First-principles data

Task: estimate the r²SCAN result for Bi$_2$GeO$_5$ (space group Cmc2$_1$).
Answer: average linear thermal expansion coefficient at 100 K 6.8 ppm/°C, average linear thermal expansion coefficient at 200 K 9.1 ppm/°C, average linear thermal expansion coefficient at 300 K 10.2 ppm/°C, average linear thermal expansion coefficient at 400 K 10.7 ppm/°C, average linear thermal expansion coefficient at 500 K 11.0 ppm/°C and average linear thermal expansion coefficient at 700 K 11.2 ppm/°C